Computed values

We ran r2SCAN+U on BaNi₂HfO₆ in Pmma and found that its cell volume V is 970.4 Å³ and its number of formula units Z is 8.

When InGaAl₃Sb₅ in Imm2 is calculated with PET-MAD-S 1.6 (machine-learned potential), the cell volume is 608.8 Å³ and the number of formula units Z is 2.

We ran r²SCAN on YScFe₄B₄ in P4/mmm and found that its volume of the unit cell (Z = 1) is 111.7 Å³.

We ran PBEsol on Sr2CdPbTe4 in P2/m and found that its volume of the unit cell is 266.7 Å³ and its number of formula units Z is 1.

When ReAs₂ in P6₃/mmc is calculated with r²SCAN, the unit-cell volume (Z = 2) is 106.2 Å³.

When AlAsO₄ in I4̄ is calculated with HSE06, the unit cell volume (Z = 2) is 202.1 Å³ and the volume per atom is 16.84 Å³.

We ran HSE06 on Ba3La in Pm-3m and found that its unit cell volume (4 atoms) is 227.3 Å³.

When CuAlSnO4 in Imma is calculated with SevenNet-0 (machine-learned potential), the unit-cell volume (Z = 4) is 317.9 Å³ and the volume per atom is 11.35 Å³.

When Zn in P6/mmm is calculated with PBEsol, the cell volume (3 atoms) is 43.76 Å³ and the volume per atom is 14.59 Å³.

When Sc2Mo3Ge4 in Pnma is calculated with r²SCAN, the unit cell volume is 592.9 Å³ and the number of formula units Z is 4.

When monoclinic Y₂MoO₆ is calculated with HSE06, the unit-cell volume (72 atoms) is 915.8 Å³.

When Tl₂Co₃Cl₈ in C2/m is calculated with r2SCAN+U+rVV10, the unit cell volume is 665.6 Å³, the number of formula units Z is 2 and the volume per atom is 25.60 Å³.